First-principles data

Calculations on Bi4Te3Se3 (space group R3m) with r²SCAN+D4 yield a bulk modulus of 29 GPa. With DFT-r2SCAN, we obtain for tetragonal SrScIn2 (space group P4/mmm, tetragonal) an absorption of a small sphere in water (400 to 700 nm) of 19 μm²/μm³ and an absorption of a small sphere in water (700 to 1350 nm) of 5.6 μm²/μm³. With GW (G0W0 from r²SCAN), we obtain for half-Heusler NbRuSb a calculated least direct gap of 1.76 eV, a quasiparticle weight at valence top of 0.75, a quasiparticle weight at conduction bottom of 0.75 and a calculated least direct gap with spin-orbit coupling of 1.67 eV. Calculations on trigonal Sc2H2BrCl3 (space group P3m1, trigonal) with r²SCAN+rVV10 yield a hole mass (in the ab plane) of 1.9 m_e and a hole mass (along c) of 1.5 m_e.